Simulation summary

Calculations on orthorhombic Ba3P3O10Br (space group P212121, No. 19) with r²SCAN yield a mean net atomic charge of Ba from Bader analysis of 1.69 e, a mean net atomic charge of P from Bader analysis of 3.87 e, a mean net atomic charge of O from Bader analysis of -1.59 e and a mean net atomic charge of Br from Bader analysis of -0.78 e.

Calculations on rhombohedral ThPuO4 (space group R-3m, No. 166) with r2SCAN+U yield a mean net atomic charge of Th from Bader analysis of 2.77 e, a mean net atomic charge of Pu from Bader analysis of 2.52 e and a mean net atomic charge of O from Bader analysis of -1.32 e.

Calculations on a film of orthorhombic NbB (010) on α-Ge3N4 (10-10) with r2SCAN+rVV10 (remark: this method failed a lab check: work of separation) yield a work per unit area to separate the interface into two free surfaces of 3.93 J m⁻².

With r2SCAN+rVV10, we obtain for monoclinic Na2UPu2S6 (space group C2/m, No. 12) a mean net atomic charge of Na from Bader analysis of 0.87 e, a mean net atomic charge of U from Bader analysis of 2.11 e, a mean net atomic charge of Pu from Bader analysis of 1.81 e and a mean net atomic charge of S from Bader analysis of -1.24 e.

Calculations on monoclinic LiSr2SiO4F (space group P21/m, No. 11) (for T = 300 K) with r²SCAN yield a phonon frequency below which 50% of the heat is carried of 83 cm^-1 and a phonon frequency below which 90% of the heat is carried of 350 cm^-1.

Calculations on Al on Mg's site in Cu2MgSiSeS3 (space group Cm) with r2SCAN with HSE06 band edges yield a donor level (+/0) above E_v of 2.22 eV, a donor level (+/0) below E_c of 0.47 eV, an acceptor level (0/-) above E_v of 2.44 eV and an acceptor level (0/-) below E_c of 0.24 eV.

With r2SCAN+rVV10, we obtain for monoclinic HfPoSe4 (space group P2/m, No. 10) a mean bond length between the Po site and its 6 nearest neighbours of 2.848 Å.

Calculations on Sc3CSb (space group Pm-3m) with r²SCAN yield an interband contribution to ε_2 at 0.5 eV of 6.9, an interband contribution to ε_2 at 0.75 eV of 12, an interband contribution to ε_2 at 1 eV of 26, an interband contribution to ε_2 at 1.25 eV of 20, an interband contribution to ε_2 at 1.5 eV of 15 and an interband contribution to ε_2 at 2 eV of 8.4.